Simulation summary

According to PET-OMat-S (machine-learned potential), ScAgNiGa (F-43m) has a Debye temperature from elastic constants of 186.2 K.